At the r²SCAN, for the best-conducting or the mean polarisation level, fluorite-type cobalt disilicide (remark: above a zero of ε1 at 1.92 eV that is too damped to count) shows an energy of the lowest plasmon for the best-conducting or the mean polarisation of 21.20 eV.